First-principles data

r2SCAN run on Ca₂Pt₂Ga₃Sn [Cm] finished: mean Bader charge on calcium atoms = 1.39 e, mean Bader charge on platinum atoms = -1.57 e, mean Bader charge on gallium atoms = 0.11 e, mean Bader charge on tin atoms = 0.03 e
r2SCAN run on Pd₂TiIn [Fm3̄m] finished: mean Bader charge on palladium atoms = -0.95 e, mean Bader charge on titanium atoms = 1.50 e, mean Bader charge on indium atoms = 0.41 e
r2SCAN run on Ca₂AuGa₂ [C2/m] finished: mean Bader charge on calcium atoms = 1.37 e, mean Bader charge on gold atoms = -1.40 e, mean Bader charge on gallium atoms = -0.67 e
r2SCAN+rVV10 run on P [Amm2] finished: mean Bader charge on phosphorus atoms = 0.00 e
r2SCAN run on FeCo₅ [C2/m] finished: mean Bader charge on iron atoms = 0.27 e, mean Bader charge on cobalt atoms = -0.05 e
r2SCAN run on Hf₂GaAl₅ [Pbam] finished: mean Bader charge on hafnium atoms = 0.79 e, mean Bader charge on gallium atoms = -0.99 e, mean Bader charge on aluminum atoms = -0.12 e
r2SCAN run on TiPd₂In₂ [Pmmn] finished: mean Bader charge on titanium atoms = 1.46 e, mean Bader charge on palladium atoms = -1.08 e, mean Bader charge on indium atoms = 0.35 e
r2SCAN run on LaCuSiN [P4/nmm] finished: mean Bader charge on lanthanum atoms = 1.75 e, mean Bader charge on copper atoms = -0.33 e, mean Bader charge on silicon atoms = 0.64 e, mean Bader charge on nitrogen atoms = -2.06 e